DFT results

ScRh3 [Pm-3m]; vdW-DF-cx; cell volume V: 58.32 Å³; number of atoms in the cell: 4
Ge₄ScBi₃Te₁₀ [Pm]; rev-vdW-DF2; unit cell volume: 596.2 Å³; number of atoms in the cell: 18
RuTeS [Pca21]; r²SCAN+rVV10; unit cell volume (Z = 4): 220.4 Å³
Ga₂In₂P₃As [Cc]; GFN1-xTB (tight binding); unit cell volume: 775.0 Å³; number of formula units Z: 4; volume per atom: 24.22 Å³
Ag₄SnBi [P4/mmm]; rMS-RPBEl; volume of the unit cell (6 atoms): 124.2 Å³; volume per atom: 20.70 Å³
TbCu₂Ge₂ [I4/mmm]; r²SCAN; cell volume (Z = 2): 166.8 Å³
Se [P3₁21]; PBE+D3; unit cell volume (3 atoms): 77.61 Å³
NbP₂ [P6/mmm]; GGA-PBE; unit cell volume: 44.53 Å³; number of atoms in the cell: 3
SrAl₂ZrO₆ [R32]; rigid-ion Morse (force field); volume of the conventional unit cell (hexagonal axes, 30 atoms): 311.9 Å³; volume per atom: 10.40 Å³
NbS₂ [P3̄m1]; DFT-LDA; cell volume V (Z = 1): 53.41 Å³
LiSbS₂ [Pnma]; rVV10; volume of the unit cell (Z = 4): 364.9 Å³
Sc6YN7 [Immm]; SevenNet-0+D3(BJ) (machine-learned potential); volume of the unit cell: 327.6 Å³; number of atoms in the cell: 28
rhombohedral BaTiO₃; AM05; cell volume (hexagonal axes, 15 atoms): 193.3 Å³
W₅TiN₆ [P3m1]; GGA-PBEsol; unit cell volume: 139.0 Å³; number of formula units Z: 1
Th₂SbN₂ [I4/mmm]; r²SCAN; unit cell volume (Z = 2): 228.1 Å³
CaTaNbO₆ [F4̄3m]; MACE-MPA-0+D3(BJ) (machine-learned potential); conventional cell volume: 498.7 Å³; number of atoms in the cell: 36; volume per atom: 13.85 Å³
Pt₇Ge₄ [Imm2]; MACE-MPA-0 (machine-learned potential); conventional cell volume (22 atoms): 364.3 Å³; volume per atom: 16.56 Å³
BaCrO₄ [I4₁/a]; r²SCAN+rVV10; unit cell volume: 369.1 Å³; number of formula units Z: 4; volume per atom: 15.38 Å³
PdSn [Pnma]; GGA-PBEsol; volume of the conventional unit cell: 151.6 Å³; number of formula units Z: 4
BiIrSe₂S [Pnma]; r²SCAN+rVV10; volume of the conventional unit cell (Z = 4): 437.2 Å³; volume per atom: 21.86 Å³
Sr2HfTiO6 [I4/m]; PW91; conventional cell volume: 261.9 Å³; number of atoms in the cell: 20; volume per atom: 13.10 Å³
Cu2SeBr [R3m]; MACE-MPA-0 (machine-learned potential); volume of the conventional unit cell (hexagonal axes, 12 atoms): 271.6 Å³; volume per atom: 22.64 Å³
Ba₆Sn₃AlIn₂ [Cm]; PET-OMat-S (machine-learned potential); cell volume V (24 atoms): 1101 Å³
Ba2ZrVS6 [P-3m1]; CHGNet 0.3.0 (machine-learned potential); unit-cell volume (10 atoms): 249.8 Å³